Computed values

Compound; Symmetry; Case; Theory; Result
As2H2Hg3O8; C2/c; -; r²SCAN+rVV10 and r²SCAN; effective LO phonon energy ħω_LO 41 meV
Ca5Cu2Ga; I4/mcm; -; DFT-r2SCAN; "unscreened free-carrier plasma energy ħω_p 2.46 eV; lowest bulk plasmon energy 10.55 eV; plasmonic quality factor −ε_1/ε_2 at 633 nm 0.81; solar absorptance α_s (opaque) 34 %; light transmittance τ_v of a 10 nm layer 40 %; hyperbolic bandwidth 0.00 eV"
AgAl2ITe3; Cm; -; r²SCAN with spin–orbit coupling; "SOC-induced valence-band spin splitting 26 meV; valence-band spin-splitting constant 0.63 eV Å; spin splitting of the conduction band 12 meV; CB spin-splitting coefficient α 0.51 eV Å"
SnRuS; P21/c; -; DFT-r2SCAN; "3p-projected electron count per S site in the occupied bands 4.2; sulfur 3p band centre (filled states only, Fermi level at zero) -4.83 eV"
In5N4P; R3m; at 10 GPa; DFT-r2SCAN; volume per atom 16.1 Å³/atom
Se2Si; I-42d; at 600 K; r²SCAN+rVV10; "lattice thermal conductivity 3.2 W/mK; lattice thermal conductivity without isotope scattering 3.3 W/mK; lattice thermal conductivity of a polycrystal with 100 nm grains 2.5 W/mK; phononic thermal diffusivity 2.1 mm²/s; constant-volume heat capacity 1.57 MJ/(m³ K); heat-capacity-weighted relative anharmonic linewidth (% of phonon frequency) 1.6"
Ga3MnY2; P6_3/mmc; Cu_{Mn} center, 25% Cu; r²SCAN+rVV10; "electronic DOS in a window of about ±0.4 eV centered on the Fermi energy 0.567 states/eV per atom; spin polarisation in the vicinity of the Fermi level 1.63 %; net μ_spin per cell 9.467 Bohr magnetons; largest local magnetic moment (spin contribution) 3.766 Bohr magnetons"
Rh2ScZr; Fm-3m; -; HSEsol; calculated band-gap energy 0.00 eV
rhombohedral RbYS2(11-20) on top of cubic Si(111), lattice match 3; -; -; r²SCAN+rVV10; shortest interatomic distance across the interface 2.25 Å
C14H28N2O12Zn; P-1; -; r²SCAN+rVV10; volume per atom 8.4 Å³/atom
AuCuRhZn(110) surface; F-43m; 4.3 Å film; HSE12s; electronic DOS in a window of about ±0.2 eV centered on the Fermi energy 0.321 states/eV per atom
CdAlF6; R-3; -; HSE12s; electronic DOS in a window of about ±0.2 eV centered on the Fermi energy 0.815 states/eV per atom